non-crystalline In₂₀.₄Si₉.₅Ga₃.₆W₂.₉O₆₃.₆ | r²SCAN (remark: a learned potential made the glass) | DC dielectric constant 11.358
non-crystalline Si₂₈.₉La₈.₇Al₃.₇O₂₃.₅N₃₅.₂ | r²SCAN (remark: a learned potential made the glass) | DC dielectric constant 12.073
amorphous Nb66Ti21Ta13 oxide | r²SCAN (remark: a learned potential made the glass) | DC dielectric constant 24.414
non-crystalline B₂₆Si₈.₃Ge₃.₄O₆₂.₃ | r²SCAN (remark: a learned potential made the glass) | DC dielectric constant 3.596